Computed values

cubic SnTe | DFT-LDA | unit cell volume (8 atoms): 242.1 Å³
AcLaSn$_{6}$ in P4/mmm | r²SCAN | cell volume (Z = 1): 229.2 Å³ | volume per atom: 28.65 Å³
chalcopyrite AgGaS2 in I-42d | r²SCAN | unit cell volume (Z = 4): 344.3 Å³ | volume per atom: 21.52 Å³
BaGdKMo$_{3}$O$_{12}$ in C2 | r²SCAN | volume of the unit cell (72 atoms): 1091 Å³ | volume per atom: 15.15 Å³
Bi$_{3}$Ca$_{8}$O$_{2}$Sb in Amm2 | SevenNet-0 (machine-learned potential) | unit-cell volume: 752.3 Å³ | number of formula units Z: 2
VReBr6 in P31m | r2SCAN+U | unit-cell volume (8 atoms): 246.5 Å³
CoSi$_{2}$Zr$_{2}$ in C2/m | r²SCAN | unit cell volume: 317.9 Å³ | number of atoms in the cell: 20 | volume per atom: 15.90 Å³
Hf2N2Se in P-3m1 | PET-MAD-S 1.6 (machine-learned potential) | conventional cell volume: 74.93 Å³ | number of atoms in the cell: 5 | volume per atom: 14.99 Å³
L12-ordered Fe$_{3}$Pt | rVV10 | unit cell volume: 52.96 Å³ | number of atoms in the cell: 4 | volume per atom: 13.24 Å³
Co$_{2}$Mn in P$\bar{3}$m1 | r²SCAN | cell volume V: 35.70 Å³ | number of atoms in the cell: 3
Cl$_{5}$KNa$_{4}$ in Immm | r²SCAN | unit-cell volume: 479.7 Å³ | number of formula units Z: 2 | volume per atom: 23.98 Å³
pyrochlore Ca$_{2}$O$_{7}$Ta$_{2}$ | HSE | unit cell volume (Z = 8): 1138 Å³
Li$_{4}$P$_{2}$Sr in R$\bar{3}$m | r2SCAN+rVV10 | unit-cell volume (hexagonal axes): 370.6 Å³ | number of atoms in the cell: 21
Be$_{15}$Nb$_{6}$Ni$_{8}$ in Fm$\bar{3}$m | GGA-PBE | cell volume: 1227 Å³ | number of formula units Z: 4
CuRu in P$\bar{6}$m2 | r²SCAN | unit cell volume (2 atoms): 25.66 Å³
Ga$_{2}$OSi in I$\bar{4}$2d | GGA-PBEsol | unit-cell volume: 263.5 Å³ | number of atoms in the cell: 16